HSE06+D3 run on Hf4SnS7Se3 (space group P3m1, No. 156), +0.8% uniaxial strain along [11-20] finished: mean transverse strain = -0.140 %
HSE06+D3 run on HgO (space group P3221), +1% uniaxial strain along [11-20] finished: mean transverse strain = -0.233 %
HSE06+D3 run on 1T-HfSe2 (space group P-3m1, No. 164), +3% uniaxial strain along [1-100] finished: mean transverse strain = -0.471 %